We ran r²SCAN on IrNiP (space group F-43m, #216) and found that its density of states at the Fermi level with spin-orbit coupling is 0.52 per eV per atom and its cohesion energy calculated with SO coupling is 5.29 eV atom⁻¹.